Calculated properties

SevenNet-0 (machine-learned potential) run on tetragonal LAO in I4/mcm finished: volume of the conventional unit cell (Z = 4) = 222.7 Å³
r2SCAN+rVV10 run on orthorhombic tungsten(VI) dichloride dioxide in Pmc21 finished: volume of the conventional unit cell (Z = 2) = 235.1 Å³, volume per atom = 23.51 Å³
DFT-r2SCAN run on orthorhombic Fe5Sb2As2 in Imm2 finished: volume of the conventional unit cell = 292.9 Å³, number of formula units Z = 2
PBE+D3(BJ) run on hexagonal SrAgAs in P63/mmc finished: volume of the conventional unit cell = 145.1 Å³, number of formula units Z = 2
DFT-PBE run on cubic rubidium hexafluoronickelate(IV) in Fm-3m finished: volume of the conventional unit cell = 642.3 Å³, number of formula units Z = 4
DFT-PBEsol run on orthorhombic silver telluride in P212121 finished: volume of the conventional unit cell (12 atoms) = 264.6 Å³
DFT-r2SCAN run on rhombohedral ScPdCu3Ni in R3m finished: volume of the conventional unit cell (hexagonal axes, 18 atoms) = 237.3 Å³
DFT (LDA) run on cubic Ag2Cu3Se4 in P-43m finished: volume of the conventional unit cell = 189.0 Å³, number of formula units Z = 1
DFT-r2SCAN run on cubic BaSrHfGeO6 in F-43m finished: volume of the conventional unit cell = 507.3 Å³, number of formula units Z = 4
AM05 run on CdCuO2 in P4/mmm finished: volume of the conventional unit cell (4 atoms) = 45.27 Å³
revPBE run on α-cadmium arsenide in I41/acd finished: volume of the conventional unit cell (160 atoms) = 4437 Å³
r2SCAN+rVV10 run on NiSnSb2S6 in P21/c finished: volume of the conventional unit cell (40 atoms) = 862.0 Å³
DFT-r2SCAN run on orthorhombic BaAu10Sn in Pmmm finished: volume of the conventional unit cell (Z = 1) = 257.3 Å³, volume per atom = 21.44 Å³
r2SCAN+rVV10 run on orthorhombic MoSe in Pnma finished: volume of the conventional unit cell (Z = 4) = 132.3 Å³, volume per atom = 16.54 Å³
DFT-r2SCAN run on rhombohedral La2RhAg in R-3m finished: volume of the conventional unit cell (hexagonal axes) = 343.0 Å³, number of formula units Z = 3
DFT-PBEsol run on trigonal GeHfCSn in P3m1 finished: volume of the conventional unit cell = 76.81 Å³, number of formula units Z = 1